Computed values

r2SCAN meta-GGA run on NbN2 [C2/m] finished: unit-cell volume = 279.6 Å³, number of atoms in the cell = 24
PET-OMat-S (machine-learned potential) run on ZnRuP2 [R3m] finished: unit-cell volume (hexagonal axes, 12 atoms) = 229.3 Å³, volume per atom = 19.11 Å³
r2SCAN-L run on InAlSn2 [P4/mmm] finished: unit-cell volume (4 atoms) = 100.3 Å³
HSE06 hybrid DFT run on wurtzite-stannite Cu₂CdSiS₄ finished: unit-cell volume (16 atoms) = 311.4 Å³
MACE-MPA-0 (machine-learned potential) run on InRu₂P [Cmcm] (remark: doubtful: it relaxed to a cell whose proportions differ from the given one's by over 8%) finished: unit-cell volume (16 atoms) = 244.6 Å³, volume per atom = 15.29 Å³
r2SCAN meta-GGA run on Zr₆MnBi₂ [P6̄2m] finished: unit-cell volume (Z = 1) = 204.1 Å³
DFT (PBEsol) run on SnPb2SiO8 [Immm] finished: unit-cell volume = 288.1 Å³, number of atoms in the cell = 24
PET-MAD-S 1.6 (machine-learned potential) run on Ga₄AlSb₅ [I4̄] finished: unit-cell volume = 580.8 Å³, number of formula units Z = 2